{"compound": "Hf2Ti3Ir", "space_group": "P6_3/mmc", "method": "r2SCAN meta-GGA", "per-atom electron population of the occupied Hf(5d) states": 3.1, "mean energy of the filled hafnium 5d states measured from the Fermi level [eV]": -1.27, "per-atom electron population of the occupied Ti(3d) states": 2.9, "mean energy of the filled titanium 3d states measured from the Fermi level [eV]": -1.34, "per-atom electron population of the occupied Ir(5d) states": 7.9, "mean energy of the filled iridium 5d states measured from the Fermi level [eV]": -3.40}
{"compound": "zinc-blende CdSe", "space_group": "F-43m", "method": "r²SCAN+rVV10", "crystallographic density Dx [g/cm3]": 5.60, "E_compound − E_competing phases [meV per atom]": -376, "crystal binding energy relative to isolated atoms [eV/atom]": 2.74, "expt.": "density 5.66 g/cm³ (zinc blende); CdSe (P63mc): cohesive energy 484 kJ/mol (heats of formation)"}
{"compound": "FeSe2", "space_group": "Pa-3", "method": "r2SCAN meta-GGA", "conduction-band Fröhlich electron–phonon coupling constant": 0.117, "polaron binding energy E_pol (electron) [meV]": 4.7, "e⁻ polaron eff. mass [m₀]": 0.33, "averaged LO-phonon energy ELO [meV]": 40}
{"compound": "chalcopyrite MgSnAs2", "space_group": "I-42d", "method": "r²SCAN+rVV10", "lattice thermal conductivity κa at 300 K from r2SCAN BTE calculations [W/(m·K)]": 12.90, "lattice thermal conductivity along the b axis at 300 K (BTE, r2SCAN) [W/(m·K)]": 12.90, "κph ∥ c (300 K, BTE, r2SCAN) [W/(m·K)]": 13.43, "Λ50 at 300 K (phonon BTE, r2SCAN) [nm]": 281.9, "κL (avg., isotopically pure, 300 K, r2SCAN-BTE) [W/(m·K)]": 13.33, "four-phonon scattering rate of heat-carrying phonons normalized to their total rate at 300 K (Boltzmann equation, r2SCAN functional) [%]": 11.0}
{"compound": "CuHgInTe3", "space_group": "P2221", "method": "HSE06 hybrid DFT", "calculated lowest direct bandgap [eV]": 0.64, "crystallographic density Dx [g/cm3]": 6.56, "E_compound − E_competing phases [meV per atom]": 3}
{"compound": "Ca4BiNTe", "space_group": "Cmcm", "system": "temp. 300 K", "method": "r²SCAN+rVV10", "median phonon mean free path for heat conduction [nm]": 51, "median velocity of the phonons responsible for heat conduction [km s⁻¹]": 2.2, "median phonon scattering time for heat-carrying modes [ps]": 19}
{"compound": "ZrSn2S6", "space_group": "C2/m", "method": "rVV10", "lowest zone-center optical phonon frequency (negative if imaginary) [cm⁻¹]": 28.10}
{"compound": "Zr2ON2", "space_group": "P1", "method": "r2SCAN meta-GGA", "electron DOS mass mde [m₀]": 0.76, "effective conduction band density of states (300 K) [cm^-3]": 1.6e+19, "splitting between the lowest and second-lowest conduction bands [eV]": 0.64, "effective hole mass [m₀]": 1.7, "effective hole mass for density of states calculations [m₀]": 1.7, "effective valence band density of states (300 K) [cm^-3]": 5.4e+19}
{"compound": "amorphous Hf70Si19Al11 oxide", "method": "r2SCAN meta-GGA", "remark": "a learned potential made the glass", "εs": 13.138}
{"compound": "ScPb", "space_group": "Cmcm", "method": "DFT (PBEsol)", "lowest zone-center optical phonon frequency (negative if imaginary) [cm⁻¹]": 39.98}
{"compound": "K2PbCu2Br6", "space_group": "C2/m", "method": "r²SCAN+rVV10", "average Bader volume of K [Å3]": 23.9, "average Bader volume of Pb [Å3]": 25.5, "average Bader volume of Cu [Å3]": 16.2, "average Bader volume of Br [Å3]": 40.3}
{"compound": "Hf3Ta4N7", "space_group": "C2/m", "method": "r2SCAN meta-GGA", "ΔEf [eV/atom]": -1.4}